In4Te3 [Pnnm, orthorhombic] by a learned potential, harmonic, on a structure that the potential relaxed and DFT didn't → lowest zone-center optical phonon frequency (MLIP, imaginary shown as negative) 25 cm⁻¹, ML-potential frequency of the top Gamma-point phonon excluding the LO shift 210 cm⁻¹, minimum phonon frequency over cell-doubling q-points with a machine-learned interatomic potential (negative values denote imaginary frequencies) 17 cm⁻¹, most negative phonon frequency (MLIP, 0 if no imaginary modes) 0 cm⁻¹, maximum phonon frequency (machine-learning potential) 210 cm⁻¹, ⟨ω_ph⟩ (ML potential) 94 cm⁻¹